Calculated properties

crystal & space group & functional & result \\
\hline
Ag6SnF12 & R-3 & DFT (r2SCAN) & distance to the convex hull 5 meV per atom; E_coh per atom 3.27 eV atom⁻¹; DOS at EF 0.44 per eV per atom; γ_band 19.6 mJ/(mol K²); theoretical density 5.74 g cm⁻³; formation energy E_f calculated with spin–orbit coupling (SOC) -1.640 eV atom⁻¹ \\
tetragonal intermetallic Pd2Cu5Ag & #139 & DFT (r2SCAN) & distance to the convex hull 52 meV per atom; E_coh per atom 3.86 eV atom⁻¹; DOS at EF 0.31 per eV per atom; γ_band 5.92 mJ/(mol K²); theoretical density 10.09 g cm⁻³ \\